DFT results

Within r2SCAN, Fr4Ag3F10 [I4/mmm] is found to have a net spin magnetic moment including spin–orbit interaction of 1.24 μB per formula unit.
Within r2SCAN, Ba8RhAu4 [R-3m] is found to have a net spin magnetic moment including spin–orbit interaction of 0.67 μB per formula unit.
Within r2SCAN, La5Sn2Ge2 [Cmce] is found to have a net spin magnetic moment including spin–orbit interaction of 0.93 μB per formula unit.
Fr4Np3Si4O17 [C2/m] was studied in r2SCAN+U, where its net spin magnetic moment including spin–orbit interaction equals 2.80 μB per formula unit.
MoCo2Pt [I-4m2] was studied in r2SCAN, where its net spin magnetic moment including spin–orbit interaction equals 2.77 μB per formula unit.
Co2HfNb4Se12 [C2/m] was studied in r2SCAN+rVV10, where its net spin magnetic moment including spin–orbit interaction equals 0.66 μB per formula unit.
La6PtAs2Se3 [C2/m] was studied in r2SCAN+rVV10, where its net spin magnetic moment including spin–orbit interaction equals 0.44 μB per formula unit.
MgTi4Te8 [R-3m] was studied in r2SCAN+rVV10, where its net spin magnetic moment including spin–orbit interaction equals 2.17 μB per formula unit.